First-principles data

formula	space group	case	method	remark	result	measured
vanadium fluorophosphate	#2	-	r2SCAN+U	without LO-TO splitting	highest zone-center phonon 1155 cm⁻¹	-
RbBi4Se7	#12	-	r2SCAN+rVV10	-	volume 32.6 Å³ per atom	-
Sr2ScPd4Ge3	#115	-	r2SCAN	-	states at the Fermi level per eV per atom of its element (Sr 4d) 0.39; states at the Fermi level per eV per atom of its element (Sc 3d) 0.61; states at the Fermi level per eV per atom of its element (Pd 4d) 0.23; states at the Fermi level per eV per atom of its element (Ge 4s) 0.039; states at the Fermi level per eV per atom of its element (Ge 4p) 0.49	-
SrAgSi2	#63	-	r2SCAN	-	colour CIELAB (L*) 71; colour CIELAB (a*) 1; colour CIELAB (b*) 2; colour CIELAB (C*) 3	-
Zn5Te4Se	P3m1	-	r2SCAN + spin-orbit coupling	The undoped crystal's own electrons and holes change the coefficient by 10 μV/K or more up to 10¹⁸ per cm³ at 900 K, and the second set's often at heavier doping and lower temperature too. Those values hang on the gap, and on giving electrons and holes the same relaxation time. r2SCAN usually makes a gap too narrow. HSE06 gives these bands a gap of 1.22 eV	undoped conductivity over relaxation time (a, 600 K) 0.0013 ×10¹⁸ per Ω m s; undoped conductivity over relaxation time (a, 900 K) 0.028 ×10¹⁸ per Ω m s	-
Mn2Al3Si	#5	-	r2SCAN	-	magnetic moment 0.00 μB per atom	-
D019 Fe3Ga	-	spins parallel	LDA (VWN)	-	density of states within about 0.2 eV of the Fermi level 0.876 states/eV per atom; spin polarisation near the Fermi level 21.12 %; largest spin moment on one atom 2.048 μB	Fe3Ga (Fm-3m): ordered moment = 1.5 μB (for Fe, 298 K, site A)
NbO(AsO4)	P4/n	-	HSE06	-	calculated band gap 4.80 eV	-
Ba5Co5O13Cl	#12	-	r2SCAN+U	-	magnetic moment 0.04 μB per atom	-
ordered AgGa0.5Al0.5Te2	#82	tellurium vacancy	DD-RSH-CAM	-	transition level above valence band (+2/0) 0.49 eV; transition level below conduction band (+2/0) 1.48 eV; transition level above valence band (0/-1) 1.01 eV; transition level below conduction band (0/-1) 0.96 eV; transition level above valence band (-1/-2) 1.32 eV; transition level below conduction band (-1/-2) 0.65 eV	-
Ta3Mo2Mn	#65	-	r2SCAN	-	calculated band gap 0.00 eV	-
Rh2CuAl3	#156	-	r2SCAN	-	volume 14.0 Å³ per atom	-
Sr2MnZrSe5	#36	-	r2SCAN+rVV10 shifted to the HSE06 gap	-	refractive index at long wavelengths 2.70; electronic permittivity 7.32; refractive index at 589 nm 3.25; birefringence at long wavelengths 0.153; birefringence at 589 nm 0.389; onset of direct absorption at 1 per μm 1.56 eV	-
ZrRuFeSn	F-43m	-	MACE-MPA-0 (machine-learned potential)	-	lowest optical phonon at the zone centre (negative if imaginary) 186.3 cm⁻¹	-
HfZr2Pt4Ge4	#71	at 8 GPa	r2SCAN	-	lattice constant a 4.032 Å; lattice constant b 6.803 Å; lattice constant c 13.21 Å; density 13.12 g/cm³; mean distance to the nearest neighbour 2.544 Å; shortest distance from Zr to its first shell of neighbours 2.891 Å	-
MgHfZrPd	#99	-	PBEsol	-	lowest optical phonon at the zone centre (negative if imaginary) 119.8 cm⁻¹; resistivity from phonons at 300 K (in the basal plane) 17.41 μΩ cm; resistivity from phonons at 300 K (along c) 21.96 μΩ cm; electron-phonon coupling constant λ 0.339; electrons' mean free path at 300 K 8.384 nm	-
MoNi6Al	#123	-	r2SCAN	-	volume 11.3 Å³ per atom	-
Y3SbO7	Cmcm	-	r2SCAN	-	electron Frohlich coupling 2.62; electron polaron binding 153 meV; electron polaron mass 0.98 m_e; hole Frohlich coupling 4.37; hole polaron binding 268 meV; mean longitudinal polar phonon 56 meV	-
La3AlGe3	#44	-	HSE06	-	sizes of the largest moments within atomic spheres (La) 0.13 μB	-
Ba3NF3	P21/m	F on N's site, in equilibrium with the phases into which the crystal would decompose	r2SCAN with HSE06 band edges	further charges may be stable	formation energy with Fermi level at valence band top (charge +2) -2.24 eV	-
Sc3Ru3Ga2B	#189	-	r2SCAN	-	resistivity times mean free path along worst axis 24.6 ×10⁻¹⁶ Ω m²	-
Fr2DyAgCl6	#225	-	r2SCAN+rVV10	-	mean Bader charge (Fr) 0.89 e; mean Bader charge (Ag) 0.65 e; mean Bader charge (Dy) 2.10 e; mean Bader charge (Cl) -0.76 e	-
TiHSeCl	#160	-	r2SCAN + spin-orbit coupling	-	valence spin splitting 140 meV; conduction spin splitting 17 meV	-
Rb4TeI7	C2/m	-	r2SCAN+rVV10	-	volume 48.0 Å³ per atom	-
Ba6Pt2NBr3	C2/m	-	r2SCAN+rVV10	-	states at Fermi level with spin-orbit coupling 0.49 per eV per atom	-
Rh2TiIn	#225	-	r2SCAN	-	unscreened plasma energy of free electrons 3.61 eV; lowest plasmon 6.89 eV; sunlight absorbed by an opaque piece 50 %; daylight through a 10 nm film 26 %; mean interband ε2 from 800 to 2500 nm 21	-
C4H4BrN2O3Rb	P21/c	-	r2SCAN+rVV10	-	bulk modulus 17 GPa	-
MoRh	P-6m2	-	LDA	-	volume 14.0 Å³ per atom	-
CuIn5Se8	#216	at 300 K	r2SCAN+rVV10	-	lattice thermal conductivity 2.6 W/(m K); isotopically pure lattice thermal conductivity 2.6 W/(m K); lattice thermal conductivity in 100 nm grains 1.4 W/(m K); lattice thermal diffusivity 1.6 mm²/s; isochoric heat capacity 1.59 MJ/(m³ K); heat capacity weighted anharmonic linewidth percent of frequency 3.9	-
Al2BP2As (100) surface	#119	7.3 Å film	PBEsol	-	work function 4.89 eV	-
CsCeF5 (10-1) surface	#14	top layer F (out of 3 F), then F, a half-occupied layer of F, 2 F, F, CsCeF3, Cs2Ce2F2, CsCeF3, F, 2 F and 3 F, from the bulk band edges	r2SCAN	-	surface electron affinity 6.08 eV	-
AcCrO4	#14	-	r2SCAN+U	-	formation energy -2.83 eV per atom	-